Zn3Ga3Al (P63/m)
functional: r²SCAN
occupation n_3p per Al atom: 2.1
mean energy of the filled aluminum 3p states measured from the Fermi level: -4.84 eV

Cs2(OH)I (P21/m, No. 11)
functional: r2SCAN+rVV10
occupation n_5p per Cs atom: 6.0
occupied Cs 5p band center relative to the valence band maximum: -7.06 eV
occupation n_2p per O atom: 5.3
occupied O 2p band center relative to the valence band maximum: -1.08 eV
occupation n_1s per H atom: 0.3
occupied H 1s band center relative to the valence band maximum: -3.80 eV

intermetallic Y2NiIrAl4 (Amm2, No. 38)
functional: r²SCAN
occupation n_3p per Al atom: 2.3
mean energy of the filled aluminum 3p states measured from the Fermi level: -2.94 eV

hafnium titanium carbide (Hf5TiC6) (C2/m, No. 12)
functional: r²SCAN
occupation n_5d per Hf atom: 2.8
occupation n_3d per Ti atom: 2.6
mean energy of the filled titanium 3d states measured from the Fermi level: -2.72 eV
occupation n_2p per C atom: 3.3
mean energy of the filled carbon 2p states measured from the Fermi level: -2.86 eV

calcium cobalt germanide (CaCo5Ge3) (Cmcm, No. 63)
functional: r²SCAN
occupation n_3d per Co atom: 7.9
mean energy of the filled cobalt 3d states measured from the Fermi level: -2.28 eV
occupation n_4s per Ge atom: 1.5
mean energy of the filled germanium 4s states measured from the Fermi level: -9.42 eV
occupation n_4p per Ge atom: 3.3
mean energy of the filled germanium 4p states measured from the Fermi level: -3.69 eV

Heusler ScAu2Al
functional: r²SCAN
occupation n_3d per Sc atom: 2.0
mean energy of the filled scandium 3d states measured from the Fermi level: -2.72 eV
occupation n_5d per Au atom: 9.6
mean energy of the filled gold 5d states measured from the Fermi level: -5.29 eV
occupation n_3p per Al atom: 2.7
mean energy of the filled aluminum 3p states measured from the Fermi level: -3.61 eV

intermetallic Y2Pd5Ga (I4mm, No. 107)
functional: r²SCAN
occupation n_4p per Ga atom: 2.2
mean energy of the filled gallium 4p states measured from the Fermi level: -3.10 eV

ScZrCSe (P-3m1, No. 164)
functional: r²SCAN
occupation n_4p per Se atom: 4.7
mean energy of the filled selenium 4p states measured from the Fermi level: -4.27 eV

C17H17BrO5 (P21, No. 4)
functional: r2SCAN+rVV10
occupation n_4p per Br atom: 5.0
occupied Br 4p band center relative to the valence band maximum: -2.18 eV

BaBiO(BO3) (Pnma, No. 62)
functional: r²SCAN
occupation n_2p per B atom: 1.0
occupied B 2p band center relative to the valence band maximum: -4.11 eV
occupation n_2p per O atom: 5.0
occupied O 2p band center relative to the valence band maximum: -2.11 eV

Ru2TeSe3 (Pm, No. 6)
functional: r2SCAN+rVV10
occupation n_4d per Ru atom: 7.0
mean energy of the filled ruthenium 4d states measured from the Fermi level: -3.35 eV
occupation n_5s per Te atom: 1.8
mean energy of the filled tellurium 5s states measured from the Fermi level: -12.07 eV
occupation n_5p per Te atom: 4.0
mean energy of the filled tellurium 5p states measured from the Fermi level: -3.78 eV

intermetallic Y3Zn4Sn2 (C2/m, No. 12)
functional: r²SCAN
occupation n_4d per Y atom: 2.4
mean energy of the filled yttrium 4d states measured from the Fermi level: -2.01 eV
occupation n_3d per Zn atom: 9.9
mean energy of the filled zinc 3d states measured from the Fermi level: -7.39 eV
occupation n_5s per Sn atom: 1.4
mean energy of the filled tin 5s states measured from the Fermi level: -7.80 eV